Computed values

compound & symmetry & method & remark & result \\
\hline
SrCuSb2 & Pnma & r²SCAN & - & total magnetic moment per formula unit 0.00 μB \\
NaCl-type LaO & - & r2SCAN+rVV10 & - & net magnetic moment 0.00 μB per formula unit \\
Sc3Ga5O12 & Ia-3d & r²SCAN & - & net magnetic moment 0.00 μB/formula unit \\
MnO & I-4m2 & GGA-PBE & - & total magnetic moment 0.00 μB/formula unit \\
Ni3PtFe3 & I4mm & HSE & another spin order may be lower & net moment 12.32 μB per formula unit \\
Cr2Si4O11 & C2/m & r2SCAN+U+rVV10 & - & net magnetic moment 0.00 μB per formula unit \\
VCrS4 & P-6m2 & r²SCAN & - & magnetic moment 0.94 μB/formula unit \\
Ir2La2O7 & Fd-3m & r²SCAN & - & magnetic moment 0.00 μB/formula unit \\
scheelite-type TcKO4 & I41/a & r²SCAN & - & magnetic moment 0.00 μB/formula unit \\
AlSiO3 & P-31m & r²SCAN & - & total spin moment per formula unit 0.00 μB \\
MoZnO2 & R-3m & r2SCAN+U & - & magnetic moment per formula unit 0.00 μB \\
Mn3Si & Pm-3m & r2SCAN+rVV10 & - & total spin moment 7.29 μB/formula unit \\
NbZrGe & I4/mmm & r²SCAN & - & total spin moment 0.00 μB per formula unit \\
PbCr2S4 & Fd-3m & r²SCAN & - & net moment 6.00 μB/formula unit \\
Al2ScN3 & P3m1 & r²SCAN & - & total magnetic moment 0.05 μB/formula unit \\
Sn2AlCuO6 & C2/m & r2SCAN+rVV10 & - & net magnetic moment 0.00 μB/formula unit \\
InAuSe2 & R-3m & r²SCAN & - & total spin moment 0.00 μB/formula unit \\
ScLa2N3 & P63/mmc & r²SCAN & - & magnetic moment 0.00 μB/formula unit \\
GdCuAs2 & P4/nmm & PW91+U & other calculations of this phase find no net moment & magnetic moment 7.01 μB per formula unit \\
MnSiF6 & P-31c & r2SCAN+U & the magnetic order is undecided & total spin moment 0.00 μB/formula unit \\
PdNiYb2Sb2 & P-4m2 & HSEsol & doubtful: the run may have ended in a false, metastable or unconverged electronic or spin state & total spin moment 0.32 μB/formula unit \\
MnK2S2 & Ibam & GGA-PBEsol & not the ground state & total magnetic moment 5.0 μB/formula unit \\
BaNiN & Pnma & r²SCAN & - & magnetic moment per formula unit 0.00 μB \\
GaK2As2 & Pnma & r2SCAN+rVV10 & - & magnetic moment 0.00 μB per formula unit \\
LiPtH2 & I41/amd & r²SCAN & - & magnetic moment 0.00 μB per formula unit \\
MoNb2O6 & P2/c & r²SCAN & - & net magnetic moment 0.00 μB per formula unit \\
Al2ZnCa2N4 & P63/mmc & r²SCAN & - & total spin moment per formula unit 0.00 μB \\
Cu2MoO5 & C2/m & r²SCAN & - & net moment 0.00 μB/formula unit \\
MnPtCo2 & Pmmm & GGA-PBEsol & - & net magnetic moment per formula unit 0.00 μB \\
AgCu5F12 & P-1 & r²SCAN & - & magnetic moment 0.00 μB/formula unit \\
Cu3Co & I4/mmm & HISS & another spin order may be lower & net moment 1.91 μB per formula unit \\
CuCo & R-3m & optB88-vdW & other calculations of this phase find no net moment & magnetic moment 1.55 μB/formula unit \\